Computed values

La3PTe2 (Immm) | r2SCAN+rVV10 | imaginary part of the dielectric constant due to interband transitions at 3 eV 4.9 | imaginary part of the dielectric constant due to interband transitions at 5 eV 9.3
amorphous In47Sn31Si22 oxide | r2SCAN+rVV10 (remark: a learned potential made the glass) | Cahill-Pohl lower limit to the thermal conductivity at 300 K 0.91 W/(m·K) | high-temperature k<sub>min</sub> from the Cahill model 1.0 W/(m·K) | longitudinal acoustic (LA) sound velocity v<sub>LA</sub> 4.97 km/s | shear sound velocity 2.52 km/s
Ag<sub>3</sub>YS<sub>3</sub> (R-3) | r2SCAN+SOC | conductivity-to-relaxation-time ratio (undoped, a direction, 900 K) 0.00013 ×10¹⁸ per Ω m s | ratio of c-axis electrical conductivity to relaxation time at 900 K without doping 0.00032 ×10¹⁸ per Ω m s
film of cubic CdSe(100) on tetragonal AcOBr(001) | r2SCAN+rVV10 | work per unit area to separate the interface into two free surfaces 0.484 J m-2 | shortest nearest-neighbour distance across the interface 3.01 Å | interfacial dipole energy -0.0643 eV
PtK<sub>2</sub>As<sub>2</sub> (Cmcm) | r2SCAN+rVV10 | u<sub>rms</sub>(As) along a at 298 K 0.132 Å | square root of the b-axis mean-square displacement of As at 298 K 0.137 Å | rms displacement of As along c at 298 K 0.131 Å
UPbF<sub>6</sub> (Fm-3m) | r2SCAN+rVV10 (remark: the magnetic order is undecided) | magnetic moment 0.25 μ_B/atom
W<sub>6</sub>TaTi (P4/mmm) | DFT-r2SCAN | principal component of the electric field gradient at the titanium site 0.16 ×10²¹ V/m² | titanium electric field gradient (EFG) asymmetry parameter 0.00 | absolute value of eQV_zz/h at the titanium nucleus 0.978 MHz | maximum titanium nuclear quadrupole resonance (NQR) frequency 0.210 MHz | principal component of the electric field gradient at the tantalum site -1.11 ×10²¹ V/m² | tantalum electric field gradient (EFG) asymmetry parameter 0.00
Ag<sub>2</sub>SrGeS<sub>4</sub> (I222) | GW (G₀W₀@r2SCAN) | QP weight at the VBM 0.77 | QP weight at the CBM 0.80
yttrium borate (Cmcm) | DFT-r2SCAN | modulus of elasticity in shear 102 GPa | Young's modulus 256 GPa
amorphous Si27Sb8As7Se58 | r2SCAN+rVV10 (remark: a learned potential made the glass; its conductivities tend to be high) | Cahill-Pohl lower limit to the thermal conductivity at 300 K 0.29 W/(m·K) | high-temperature k<sub>min</sub> from the Cahill model 0.29 W/(m·K) | longitudinal acoustic (LA) sound velocity v<sub>LA</sub> 2.43 km/s | shear sound velocity 1.32 km/s
Al<sub>2</sub>ZnPd<sub>3</sub> (P4/mmm) | DFT-r2SCAN | B<sub>0</sub> 165 GPa
Zn2Hg3Te5 (I-4m2) | TASK | calculated lowest direct bandgap 0.691 eV
In<sub>2</sub>Yb (P6<sub>3</sub>/mmc) | DFT-r2SCAN | orbital-resolved DOS at E<sub>F</sub> for Yb 5d (eV⁻¹ per Yb atom) 0.22 | orbital-resolved DOS at E<sub>F</sub> for Yb 4f (eV⁻¹ per Yb atom) 0.46 | orbital-resolved DOS at E<sub>F</sub> for In 5s (eV⁻¹ per In atom) 0.013 | orbital-resolved DOS at E<sub>F</sub> for In 5p (eV⁻¹ per In atom) 0.098
MnCr<sub>2</sub>Si<sub>6</sub> (C222) | DFT-r2SCAN | D<sub>calc</sub> 5.21 g/cm³
Al<sub>3</sub>CuNi<sub>2</sub>Y<sub>3</sub> (P-62m) | DFT-r2SCAN | modulus of elasticity in shear 42.8 GPa | Young's modulus 112 GPa | Poisson's coefficient ν 0.31 | D<sub>calc</sub> 5.33 g/cm³ | B 95.4 GPa | universal elastic anisotropy (A<sub>U</sub>) 0.89
In2SnTe2 (C2/m) | r2SCAN+rVV10 | 5s orbital population per In atom (occupied states) 1.6 | band center ε_5s − E<sub>F</sub> of occupied In states -4.43 eV | 5p orbital population per In atom (occupied states) 1.4 | 5s orbital population per Sn atom (occupied states) 1.8 | band center ε_5s − E<sub>F</sub> of occupied Sn states -6.61 eV | 5p orbital population per Sn atom (occupied states) 2.0
AlTiSi (P3<sub>2</sub>12) | N12 | lowest optical phonon frequency at Γ (imaginary shown as negative) 116.1 1/cm
Ni<sub>2</sub>BaSi (Pmmn) | DFT-r2SCAN | elastic stiffness constant C<sub>44</sub> 11.0 GPa | elastic stiffness constant C<sub>55</sub> 8.3 GPa | elastic stiffness constant C<sub>66</sub> 50.4 GPa
SiH (P-3m1) | r2SCAN+rVV10 | principal component of the electric field gradient at the silicon site -1.17 ×10²¹ V/m² | silicon electric field gradient (EFG) asymmetry parameter 0.00 | principal component of the electric field gradient at the hydrogen site 1.38 ×10²¹ V/m² | hydrogen electric field gradient (EFG) asymmetry parameter 0.00 | absolute value of eQV_zz/h at the hydrogen nucleus 0.095 MHz | maximum hydrogen nuclear quadrupole resonance (NQR) frequency 0.072 MHz
NaMo2O4 (P-1), temperature: 900, bands: hse06, carriers: electrons, doping: 19 | r2SCAN's bands fitted to HSE06's (with spin-orbit coupling) | E<sub>g</sub> of the adopted band structure in HSE06 with spin-orbit interaction 0.78 eV
EuF2 (Fm-3m) | r2SCAN+D3 | B<sub>0</sub> 79 GPa; vs measured: bulk modulus = 64.4 GPa (fluorite, 300 K, adiabatic, ultrasonic pulse)
Hf<sub>2</sub>CeBa<sub>3</sub>O<sub>9</sub> (P-3m1) | DFT-r2SCAN | volume 15.5 Å^3/atom
C<sub>15</sub>H<sub>14</sub>F<sub>2</sub>O<sub>3</sub>S (P-1) | r2SCAN+rVV10 | average partial charge on carbon by Bader partitioning 0.08 e | average partial charge on hydrogen by Bader partitioning 0.07 e | average partial charge on oxygen by Bader partitioning -1.33 e | average partial charge on sulfur by Bader partitioning 3.25 e | average partial charge on fluorine by Bader partitioning -0.69 e
NiGa2O4 (Imma) | r2SCAN+U shifted to the HSE06 gap | E<sub>onset</sub> (direct absorption, α = 1/μm) 4.48 eV | calculated offset of the absorption onset above the band gap 1.36 eV | E<sub>onset</sub> (direct absorption, α = 10/μm) 5.11 eV | α at 589 nm (direct transitions only) 0.00 per μm | theoretical maximum power conversion efficiency of a 0.5 μm thick solar cell from direct absorption 0.2 %